According to r2SCAN with HSE06 band edges, V_{O} in HfZrO₄ [P2₁, monoclinic] (2a site, fractional coordinates 0.43, 0.14, 0.37, growth limit where the defect forms most readily) (remark: further charges may be stable) has a defect formation energy ΔHD,q (q = +2, EF = EV) of -6.36 eV, a defect formation energy ΔHD,q (q = +1, EF = EV) of -2.84 eV, a defect formation energy ΔHD,q (q = 0, EF = EV) of 1.20 eV, a defect formation energy ΔHD,q (q = -1, EF = EV) of 6.11 eV and a defect formation energy ΔHD,q (q = -2, EF = EV) of 11.09 eV. At the HSE06 level, Sc₅FeTe₆ [P3̄1m, trigonal] shows a volume per atom of 25.0 A^3/atom.